monazite-type NdAsO4 by r²SCAN → formation energy per atom -2.56 eV per atom
CdCrSn (P4/nmm) by r2SCAN+rVV10 → formation energy per atom 0.09 eV per atom
Au2RhMg (I4/mmm) by r²SCAN → formation energy per atom -0.28 eV per atom
ordered LiSrSb0.75As0.25 (P6_3/mmc) by r²SCAN → formation energy per atom -1.14 eV per atom
Bi2PbZn (P4/mmm) by PET-OMat-S (machine-learned potential) → formation energy per atom 0.13 eV per atom
RbNaZn3O4 (Cm) by r²SCAN → formation energy per atom -1.60 eV per atom
Pd5Ir3 (P4/mmm) by HSE (remark: doubtful: it includes the strain energy of another functional's geometry) → formation energy per atom 0.16 eV per atom
Sn5Mg (C2/m) by r²SCAN → formation energy per atom 0.15 eV per atom
CoTh2C (Cmcm) by r²SCAN → formation energy per atom -0.29 eV per atom
alpha-P4S3 by vdW-DF-cx → formation energy per atom -0.12 eV per atom [experiment: formation enthalpy = -155 kJ/mol (298 K, relative to red phosphorus)]
TlCs2Br3 (Immm) by GGA-PBEsol → formation energy per atom -1.56 eV per atom
MgNi14Cu (Amm2) by r²SCAN → formation energy per atom 0.03 eV per atom
Sn2MgBaSe6 (C2/m) by r²SCAN → formation energy per atom -0.94 eV per atom
SnAgLa (Pnma) by r²SCAN → formation energy per atom -0.71 eV per atom
lithium niobite (NbLiO2) by HSE → formation energy per atom -2.54 eV per atom
Al2Cu9Zr3 (Immm) by r²SCAN → formation energy per atom -0.20 eV per atom